First-principles data

According to DFT (r2SCAN), Al₅Mn₂Nb (I4/mmm, No. 139) has an electric field gradient Vzz at Nb of -2.67 ×10²¹ V/m², a η of the EFG at Nb of 0.00, a Nb quadrupolar coupling constant CQ (absolute value) of 20.6 MHz, a highest pure quadrupole resonance frequency of niobium of 3.44 MHz, an electric field gradient Vzz at Mn of 4.12 ×10²¹ V/m² and a η of the EFG at Mn of 0.00. According to r2SCAN+rVV10, C₁₃H₁₁N₃O₃S (C2, No. 5) has an electric field gradient Vzz at S of -21.5 ×10²¹ V/m², a η of the EFG at S of 0.85, a S quadrupolar coupling constant CQ (absolute value) of 36.1 MHz and a highest pure quadrupole resonance frequency of sulfur of 20.1 MHz. At the DFT (r2SCAN) level, CoNi14Cu (Amm2) shows an electric field gradient Vzz at Co of -1.61 ×10²¹ V/m², a η of the EFG at Co of 0.36, a Co quadrupolar coupling constant CQ (absolute value) of 16.3 MHz, a highest pure quadrupole resonance frequency of cobalt of 3.45 MHz, an electric field gradient Vzz at Cu of 1.23 ×10²¹ V/m² and a η of the EFG at Cu of 0.59. According to r2SCAN+rVV10, ISeZr (Pmmn, No. 59) has an electric field gradient Vzz at I of -31.1 ×10²¹ V/m², a η of the EFG at I of 0.12, an I quadrupolar coupling constant CQ (absolute value) of 517 MHz and a highest pure quadrupole resonance frequency of iodine of 155 MHz. According to r2SCAN+rVV10, FrYbTe2 (R-3m) has an electric field gradient Vzz at Fr of -28.7 ×10²¹ V/m² and a η of the EFG at Fr of 0.01. At the DFT (r2SCAN) level, Fe₃Ga₁₆Y₄ (P4/mmm, No. 123) shows an electric field gradient Vzz at Y of 1.92 ×10²¹ V/m² and a η of the EFG at Y of 0.81. At the DFT (r2SCAN) level, GeMnRu (P6̄2m, No. 189) shows an electric field gradient Vzz at Mn of -3.27 ×10²¹ V/m², a η of the EFG at Mn of 0.34, a Mn quadrupolar coupling constant CQ (absolute value) of 26.1 MHz, a highest pure quadrupole resonance frequency of manganese of 7.65 MHz, an electric field gradient Vzz at Ru of -3.59 ×10²¹ V/m² and a η of the EFG at Ru of 0.12. According to DFT (r2SCAN), PtSO₄ (platinum(II) sulfate) (C2/c, No. 15) has an electric field gradient Vzz at S of 0.94 ×10²¹ V/m², a η of the EFG at S of 0.04, a S quadrupolar coupling constant CQ (absolute value) of 1.58 MHz and a highest pure quadrupole resonance frequency of sulfur of 0.788 MHz. According to DFT (r2SCAN), ScAu3 (I4/mmm) has an electric field gradient Vzz at Sc of 0.84 ×10²¹ V/m², a η of the EFG at Sc of 0.00, a Sc quadrupolar coupling constant CQ (absolute value) of 4.45 MHz and a highest pure quadrupole resonance frequency of scandium of 0.953 MHz. At the DFT (r2SCAN) level, CCo₂GeSnY₂ (Cm, No. 8) shows an electric field gradient Vzz at Sn of 13.0 ×10²¹ V/m², a η of the EFG at Sn of 0.06, an electric field gradient Vzz at Ge of 10.8 ×10²¹ V/m², a η of the EFG at Ge of 0.16, a Ge quadrupolar coupling constant CQ (absolute value) of 51.4 MHz and a highest pure quadrupole resonance frequency of germanium of 8.55 MHz. According to r2SCAN+rVV10, PTe₂Ti₂ (R3̄m, No. 166) has an electric field gradient Vzz at Te of -13.4 ×10²¹ V/m² and a η of the EFG at Te of 0.00. At the DFT (r2SCAN) level, TaCrMn4 (F-43m) shows an electric field gradient Vzz at Ta of 0.40 ×10²¹ V/m², a η of the EFG at Ta of 0.00, a Ta quadrupolar coupling constant CQ (absolute value) of 30.7 MHz, a highest pure quadrupole resonance frequency of tantalum of 6.58 MHz, an electric field gradient Vzz at Cr of 0.56 ×10²¹ V/m² and a η of the EFG at Cr of 0.00.